First-principles data

1. Mn2RhPt5 [Pbam]: r2SCAN Mn 3d PDOS at E_F (states/eV/Mn atom) 0.24, Rh 4d PDOS at E_F (states/eV/Rh atom) 1.19, Pt 5d PDOS at E_F (states/eV/Pt atom) 0.65
2. Y3AuZn [Cmcm, No. 63]: r2SCAN Y 4d PDOS at E_F (states/eV/Y atom) 0.78, Au 5d PDOS at E_F (states/eV/Au atom) 0.087, Zn 3d PDOS at E_F (states/eV/Zn atom) 0.010